Calculations on Cu$_4$Ru in R-3m, #166 with HISS yield a unit cell volume (hexagonal axes) of 184.5 Å³ and a number of formula units Z of 3. With r²SCAN, we obtain for NaTl3 in Fm-3m a unit cell volume (Z = 4) of 452.6 Å³ and a volume per atom of 28.29 Å³.